Ba2PuO5(OH) in P1 / r2SCAN+U / largest sphere-integrated spin magnetic moment 1.13 μ_B
BN in F-43m, Zr migration by the interstitial mechanism, zinc-blende, charge +4 / DFT-HSE06 (remark: In r2SCAN a form with the displaced host atom further from the guest, or the host further rearranged, lies up to 0.6 eV below the lowest compact form) / 3D migration barrier 3.87 eV
Li3AlGeSe5 in Pna2_1 / DFT-r2SCAN / magnetization M 0.00 μB/atom
Ba4ScPu3O12 in C2/m / r2SCAN+U / convex hull distance ΔE_hull 31 meV per atom / mass density 7.80 g/cm³